Simulation summary

TiSnO3 (space group I4/m)
functional: HSE
HSE06 density-of-states hole mass mdh: 0.89 m0
valence-band Nv*K* at the HSE06 level: 1.0
smallest eigenvalue of the HSE06 hole effective mass tensor: 0.66 m0
mh* in the heaviest direction (HSE06): 2.11 m0
minimum same-k energy spacing between the topmost valence band and the next near the valence band maximum in HSE06: 1.12 eV
assured p-type complexity factor at the HSE06 level: 1.0

CuInBr₄ (space group I-4)
functional: HSE
me*: 0.42 m0

BaZn₂O₃ (space group Immm), Cl_O defect, site 2c at 0.5 0.5 0
functional: r2SCAN with HSE06 band edges
remark: further charges may be stable
(+/0) charge transition level below the CBM: 0.01 eV

AcNpPO₂ (space group Cmcm)
functional: r²SCAN
electric field gradient Vzz at Ac: 22.7 ×10²¹ V/m²
Ac-site field-gradient asymmetry parameter: 0.68
electric field gradient Vzz at P: 1.10 ×10²¹ V/m²

Ca₃MgO₄ (space group Pmmm), electrons in the conduction band
functional: r2SCAN with spin–orbit coupling
(PF/τ)_max (300 K, abs(S) ≥ 100 μV/K): 6.4 ×10¹⁰ W/(m K² s)
(PF/τ)_max (600 K, abs(S) ≥ 100 μV/K): 24 ×10¹⁰ W/(m K² s)

Tl3Cu5O4 (space group P21/c)
functional: r2SCAN+U
heat of formation: -0.59 eV/atom

VPt₂S₆ (space group R-3), spins alternating (10-11) planes
functional: r2SCAN+rVV10
mass per unit volume: 6.262 g/cc
mean distance to the closest neighbouring atom: 2.388 Å

hafnium titanate (space group P-1), Oᵢ defect
functional: r2SCAN with HSE06 band edges
ZPL (h⁺ capture at q = -1): 2.60 eV
classical nonradiative hole-trapping barrier (defect charge -1 before capture): 0.04 eV